Computed values

## monoclinic ordered Zr0.5Ti0.5Te2 (P2/m, No. 10), (100) plane strained biaxially by +1.2%
DFT-LDA results
lowest optical phonon frequency at Γ (imaginary shown as negative): 81.73 cm^-1